{"compound": "Pb3CdF8", "space_group": "Pm-3m", "method": "r²SCAN", "electron density-of-states effective mass [m_e]": 1.4, "conduction-band effective DOS at 300 K [cm⁻³]": 4e+19, "energy offset of the second conduction band from the first [eV]": 0.79, "hole eff. mass [m_e]": 5.4, "hole density-of-states effective mass [m_e]": 11, "effective density of states at the valence band edge at 300 K [cm⁻³]": 8.9e+20}
{"compound": "BaTiTeO6", "space_group": "P312", "method": "r²SCAN", "electron density-of-states effective mass [m_e]": 1.1, "conduction-band effective DOS at 300 K [cm⁻³]": 3e+19, "energy offset of the second conduction band from the first [eV]": 1.19, "hole eff. mass [m_e]": 3.3, "hole density-of-states effective mass [m_e]": 4.0, "effective density of states at the valence band edge at 300 K [cm⁻³]": 2e+20}